DFT results

According to rSCAN, CsNaLiLaI6 (space group R3, #146) (remark: doubtful: it includes the strain energy of another functional's geometry) has a mixing energy relative to CsNa2LaI6 and CsLi2LaI6 in the R3 structure of -1.372 meV/atom.